Task: estimate the r2SCAN meta-GGA result for the (110) Ge₄Se₃S surface [No. 31] (GeS-terminated, with GeSe beneath).
Answer: Δz of surface S (positive away from the slab center) -0.15 Å and Δz of surface Ge (positive away from the slab center) -0.04 Å

Task: estimate the r2SCAN meta-GGA result for the (011̄2) Sn₄Ti₆Gd surface [No. 166] (Sn-terminated, with 2 Ti beneath).
Answer: Δz of surface Sn (positive away from the slab center) -0.03 Å

Task: estimate the r2SCAN+rVV10 result for the (101) InCd₂AgSe₄ surface [No. 121] (terminated by half a plane of Ag, with Se beneath).
Answer: Δz of surface Ag (positive away from the slab center) -1.13 Å

Q: What does r2SCAN meta-GGA give for the (111) IrFe₃ surface [No. 225] (terminated by half a plane of Fe, with Fe and Ir beneath)?
A: The Δz of surface Fe (positive away from the slab center) is -0.29 Å.

Task: estimate the r2SCAN meta-GGA result for the (201̄) tripotassium hydrogen diselenate surface [No. 15] (terminated by half a plane of H, with O beneath).
Answer: Δz of surface H (positive away from the slab center) -0.48 Å

Q: What does r2SCAN meta-GGA give for the (110) GaSc₃N surface [No. 221] (terminated by half a plane of Sc, with ScGaN beneath)?
A: The Δz of surface Sc (positive away from the slab center) is -0.31 Å.

Task: estimate the r2SCAN meta-GGA result for the (112) In₄NiLa surface [No. 63] (In-terminated, with Ni beneath).
Answer: Δz of surface In (positive away from the slab center) -0.03 Å

Task: estimate the r2SCAN meta-GGA result for the (0001) SrB₂S₄ surface [No. 148] (Sr-terminated, with 3 S beneath).
Answer: Δz of surface Sr (positive away from the slab center) -1.83 Å

Task: estimate the r2SCAN meta-GGA result for the (100) Zr₂Sc₆O surface [No. 12] (Zr-terminated, with Sc beneath).
Answer: Δz of surface Zr (positive away from the slab center) -0.19 Å

Task: estimate the r2SCAN meta-GGA result for the (100) Y₃Ba₂Si₂O₈F₅ surface [No. 32] (F-terminated, with O beneath).
Answer: Δz of surface F (positive away from the slab center) -0.19 Å

Task: estimate the r2SCAN meta-GGA result for the (100) TiGeSb surface [No. 129] (terminated by half a plane of TiGeSb, with TiGeSb beneath).
Answer: Δz of surface Ti (positive away from the slab center) -0.18 Å, Δz of surface Sb (positive away from the slab center) 0.06 Å and Δz of surface Ge (positive away from the slab center) 0.01 Å

Q: What does r2SCAN meta-GGA give for the (110) BaGe₂F₆ surface [No. 15] (terminated by half a plane of F, with GeF beneath)?
A: The Δz of surface F (positive away from the slab center) is -0.78 Å.

Q: What does r2SCAN meta-GGA give for the (112̄0) CuMgLaP₂ surface [No. 156] (CuMgLaP2-terminated, with CuMgLaP2 beneath)?
A: The Δz of surface La (positive away from the slab center) is -0.05 Å, the Δz of surface Mg (positive away from the slab center) is -0.15 Å, the Δz of surface Cu (positive away from the slab center) is -0.53 Å and the Δz of surface P (positive away from the slab center) is -0.02 Å.

Task: estimate the r2SCAN meta-GGA result for the (100) Cr₅UP₃ surface [No. 11] (Cr-terminated, with P and Cr beneath).
Answer: Δz of surface Cr (positive away from the slab center) 0.04 Å

Q: What does r2SCAN meta-GGA give for the (110) Tl₅Sr₃ surface [No. 63] (Tl-terminated, with Sr beneath)?
A: The Δz of surface Tl (positive away from the slab center) is -0.22 Å.

Q: What does r2SCAN+rVV10 give for the (011̄) C₂₄H₂₄Cl₆Cu₂N₄O₈ surface [No. 2] (Cl-terminated, with HCl, Cl, half a plane of C₂H₂, CH₂ and H beneath)?
A: The Δz of surface Cl (positive away from the slab center) is 0.06 Å.